Calculated properties

monoclinic ordered HgS₀.₈Se₀.₂ (Cm, #8)
functional: SevenNet-0 (machine-learned potential)
unit cell volume: 556.5 Å³
number of atoms in the cell: 20
volume per atom: 27.83 Å³

β-Mg₂P₂O₇ (C2/m, #12)
functional: LAK
unit cell volume (Z = 2): 234.2 Å³

NaLuPdO3 (C2/m)
functional: r²SCAN
unit cell volume: 306.7 Å³
number of formula units Z: 4

orthorhombic silver fluoride AgF₃ (P2₁2₁2₁, #19)
functional: r2SCAN+rVV10
unit cell volume (16 atoms): 216.2 Å³

SrZnVF7 (C2)
functional: PBE+U
unit cell volume (Z = 4): 542.8 Å³
volume per atom: 13.57 Å³

orthorhombic Fe₂Ru₃Ni₃ intermetallic (Pmmm, #47)
functional: GGA-PBEsol
unit cell volume: 93.92 Å³
number of formula units Z: 1

monoclinic Hg₂Ge₂Sb₃As (C2, #5)
functional: r²SCAN
unit cell volume: 478.7 Å³
number of atoms in the cell: 16
volume per atom: 29.92 Å³

α-CeC₂
functional: r2SCAN+D4
unit cell volume: 91.92 Å³
number of atoms in the cell: 6